DFT results

According to r2SCAN+rVV10, Y5GaTe5 (space group C2/m) has a plasma frequency ω_p of 1.08 eV, a square root of the mean-square Fermi velocity of 3.63 ×10⁵ m/s, a ρ·λ of 159 ×10⁻¹⁶ Ω m², a min. plasma freq. of 0.97 eV, a maximum plasma frequency of 1.23 eV and a product of resistivity and electron mean free path along the most favourable axis of 135 ×10⁻¹⁶ Ω m².
At the r²SCAN level, Mn₅Si₃ (space group I4/mcm, No. 140) shows a plasma frequency ω_p of 2.18 eV, a square root of the mean-square Fermi velocity of 2.21 ×10⁵ m/s, a ρ·λ of 24.1 ×10⁻¹⁶ Ω m², a min. plasma freq. of 2.17 eV, a maximum plasma frequency of 2.20 eV and a product of resistivity and electron mean free path along the most favourable axis of 21.7 ×10⁻¹⁶ Ω m².
At the r²SCAN level, NiPd₉Cu₂ (space group P4/mmm, No. 123) shows a plasma frequency ω_p of 5.94 eV, a square root of the mean-square Fermi velocity of 4.25 ×10⁵ m/s, a min. plasma freq. of 5.86 eV and a maximum plasma frequency of 5.98 eV.
At the r2SCAN+rVV10 level, IrPtBi₆ (space group C2/m, No. 12) shows a plasma frequency ω_p of 2.48 eV, a square root of the mean-square Fermi velocity of 3.33 ×10⁵ m/s, a ρ·λ of 30.5 ×10⁻¹⁶ Ω m², a min. plasma freq. of 2.36 eV, a maximum plasma frequency of 2.57 eV and a product of resistivity and electron mean free path along the most favourable axis of 29.0 ×10⁻¹⁶ Ω m².
At the r2SCAN+rVV10 level, KHPo (space group Pm, No. 6) shows a plasma frequency ω_p of 4.07 eV, a square root of the mean-square Fermi velocity of 7.17 ×10⁵ m/s, a ρ·λ of 33.7 ×10⁻¹⁶ Ω m², a min. plasma freq. of 0.70 eV, a maximum plasma frequency of 6.97 eV and a product of resistivity and electron mean free path along the most favourable axis of 13.0 ×10⁻¹⁶ Ω m².
At the r2SCAN+rVV10 level, vulcanite CuTe (space group Pmmn, No. 59) shows a plasma frequency ω_p of 5.26 eV, a square root of the mean-square Fermi velocity of 8.17 ×10⁵ m/s, a ρ·λ of 15.9 ×10⁻¹⁶ Ω m², a min. plasma freq. of 1.20 eV, a maximum plasma frequency of 7.65 eV and a product of resistivity and electron mean free path along the most favourable axis of 9.00 ×10⁻¹⁶ Ω m².
According to r²SCAN, Co₂TiIn (space group P4/mmm, No. 123) has a plasma frequency ω_p of 3.50 eV, a square root of the mean-square Fermi velocity of 3.68 ×10⁵ m/s, a ρ·λ of 16.5 ×10⁻¹⁶ Ω m², a min. plasma freq. of 2.24 eV, a maximum plasma frequency of 3.98 eV and a product of resistivity and electron mean free path along the most favourable axis of 13.0 ×10⁻¹⁶ Ω m².
At the r²SCAN level, HfTi2SnC (space group P4/mmm) shows a plasma frequency ω_p of 1.68 eV, a square root of the mean-square Fermi velocity of 2.26 ×10⁵ m/s, a ρ·λ of 42.6 ×10⁻¹⁶ Ω m², a min. plasma freq. of 1.47 eV, a maximum plasma frequency of 1.78 eV and a product of resistivity and electron mean free path along the most favourable axis of 37.4 ×10⁻¹⁶ Ω m².
At the r2SCAN+rVV10 level, Zr₃SbS₈ (space group R3̄m, No. 166) shows a plasma frequency ω_p of 1.95 eV, a square root of the mean-square Fermi velocity of 4.77 ×10⁵ m/s, a ρ·λ of 62.9 ×10⁻¹⁶ Ω m², a min. plasma freq. of 0.36 eV, a maximum plasma frequency of 2.37 eV and a product of resistivity and electron mean free path along the most favourable axis of 42.5 ×10⁻¹⁶ Ω m².
At the r²SCAN level, MnGa4 (space group Im-3m) shows a plasma frequency ω_p of 4.16 eV, a square root of the mean-square Fermi velocity of 7.20 ×10⁵ m/s and a ρ·λ of 20.6 ×10⁻¹⁶ Ω m².
At the r²SCAN level, SrAg2Sn2 (space group C2/m) shows a plasma frequency ω_p of 5.40 eV, a square root of the mean-square Fermi velocity of 9.46 ×10⁵ m/s, a ρ·λ of 16.2 ×10⁻¹⁶ Ω m², a min. plasma freq. of 4.83 eV, a maximum plasma frequency of 6.37 eV and a product of resistivity and electron mean free path along the most favourable axis of 12.3 ×10⁻¹⁶ Ω m².
According to r²SCAN, NbPSe (space group Immm, No. 71) has a plasma frequency ω_p of 2.95 eV, a square root of the mean-square Fermi velocity of 4.13 ×10⁵ m/s, a ρ·λ of 24.4 ×10⁻¹⁶ Ω m², a min. plasma freq. of 2.19 eV, a maximum plasma frequency of 3.37 eV and a product of resistivity and electron mean free path along the most favourable axis of 19.7 ×10⁻¹⁶ Ω m².
At the r²SCAN level, Sr2NiIr3Si4 (space group P-4m2) shows a plasma frequency ω_p of 4.11 eV, a square root of the mean-square Fermi velocity of 4.51 ×10⁵ m/s, a ρ·λ of 14.3 ×10⁻¹⁶ Ω m², a min. plasma freq. of 2.17 eV, a maximum plasma frequency of 4.79 eV and a product of resistivity and electron mean free path along the most favourable axis of 10.6 ×10⁻¹⁶ Ω m².
According to r²SCAN, Mg₃Pt₄In₄ (space group Immm, No. 71) has a plasma frequency ω_p of 4.97 eV, a square root of the mean-square Fermi velocity of 6.87 ×10⁵ m/s, a ρ·λ of 15.5 ×10⁻¹⁶ Ω m², a min. plasma freq. of 4.33 eV, a maximum plasma frequency of 5.52 eV and a product of resistivity and electron mean free path along the most favourable axis of 13.1 ×10⁻¹⁶ Ω m².
According to r²SCAN, Sc₂CuAl (space group Fm3̄m, No. 225) has a plasma frequency ω_p of 3.71 eV, a square root of the mean-square Fermi velocity of 4.01 ×10⁵ m/s and a ρ·λ of 14.9 ×10⁻¹⁶ Ω m².
At the r²SCAN level, CaMgIn₂ (space group Fm3̄m, No. 225) shows a plasma frequency ω_p of 4.95 eV, a square root of the mean-square Fermi velocity of 8.55 ×10⁵ m/s and a ρ·λ of 18.9 ×10⁻¹⁶ Ω m².